At the SevenNet-0 (machine-learned potential) level, La2RuZn3 (space group R-3m) (remark: doubtful: it relaxed to a cell whose proportions differ from the given one's by over 8%) shows a unit-cell volume (hexagonal axes) of 369.3 Å³, a number of formula units Z of 3 and a volume per atom of 20.52 Å³. At the r²SCAN level, Cu2Ag2SO (space group Cmm2) shows a unit-cell volume (Z = 2) of 220.8 Å³ and a volume per atom of 18.40 Å³.